DFT results

Formula, Symmetry, Method, Piezoelectric d coefficient for hydrostatic loading [pC/N], Largest shear piezoelectric strain constant [pC/N], Maximum thickness-shear electromechanical coupling coefficient k² [%]
calcium selenide (CaSe), F4̄3m, r2SCAN+rVV10, 0.0, 30.0, 14.5